Computed values

Crystal; Space group; Theory; Cell volume V [Å³]; Number of atoms in the cell; Volume per atom [Å³]
cadmium(II) selenide; Fm-3m; r2SCAN; 183.8; 8; 22.97